DFT results

Task: estimate the r2SCAN meta-GGA result for molybdic anhydride (space group Pc).
Answer: elastic constant (C46) -6.1 GPa

Task: estimate the r2SCAN meta-GGA result for calcium diamide (space group P2$_1$/c).
Answer: elastic constant (C46) 14.4 GPa

Q: What does r2SCAN meta-GGA give for HfRhIn (space group P-62m)?
A: The elastic constant (C11) is 215 GPa, the elastic constant (C12) is 167 GPa, the elastic constant (C13) is 119 GPa and the elastic constant (C44) is 78.6 GPa.

Q: What does r2SCAN meta-GGA give for B$_4$H$_{20}$MgN$_4$Na$_2$ (space group I4$_1$/a)?
A: The elastic constant (C16) is -0.7 GPa.

Q: What does r2SCAN meta-GGA give for Ni$_5$TeZn (space group P4/mmm)?
A: The elastic constant (C11) is 216 GPa, the elastic constant (C12) is 108 GPa, the elastic constant (C13) is 149 GPa, the elastic constant (C33) is 219 GPa, the elastic constant (C44) is 93.0 GPa and the elastic constant (C66) is 81.8 GPa.

Task: estimate the r2SCAN meta-GGA result for Au$_2$Pt$_3$ (space group R-3m).
Answer: elastic constant (C11) 316 GPa, elastic constant (C12) 189 GPa, elastic constant (C13) 173 GPa, elastic constant (C33) 289 GPa, elastic constant (C44) 26.2 GPa and elastic constant (C14) -12.6 GPa

Task: estimate the r2SCAN meta-GGA result for Co$_2$Fe$_7$ (space group P-3m1).
Answer: elastic constant (C11) 342 GPa, elastic constant (C12) 133 GPa, elastic constant (C13) 109 GPa, elastic constant (C33) 370 GPa, elastic constant (C44) 90.4 GPa and elastic constant (C14) -27.5 GPa

Q: What does r2SCAN+rVV10 give for C$_4$H$_{10}$N$_{16}$O$_8$ (space group P-1)?
A: The elastic constant (C24) is -0.1 GPa, the elastic constant (C25) is 1.9 GPa, the elastic constant (C26) is 0.6 GPa, the elastic constant (C34) is 16.4 GPa, the elastic constant (C35) is 4.2 GPa and the elastic constant (C36) is -0.5 GPa.

Task: estimate the r2SCAN meta-GGA result for CaO$_4$SnZn (space group Imma).
Answer: elastic constant (C44) 55.9 GPa, elastic constant (C55) 51.8 GPa and elastic constant (C66) 8.1 GPa

Task: estimate the r2SCAN+rVV10 result for Ba$_4$Br$_3$Ge (space group P2/c).
Answer: elastic constant (C46) 11.7 GPa

Q: What does r2SCAN meta-GGA give for ScY$_5$Zn$_4$ (space group Pmmm)?
A: The elastic constant (C11) is 97.8 GPa, the elastic constant (C12) is 39.9 GPa, the elastic constant (C13) is 43.3 GPa, the elastic constant (C22) is 97.1 GPa, the elastic constant (C23) is 44.7 GPa and the elastic constant (C33) is 84.9 GPa.

Q: What does r2SCAN meta-GGA give for GaNbPt (space group P6$_3$/mmc)?
A: The elastic constant (C11) is 344 GPa, the elastic constant (C12) is 160 GPa, the elastic constant (C13) is 146 GPa, the elastic constant (C33) is 265 GPa and the elastic constant (C44) is 47.9 GPa.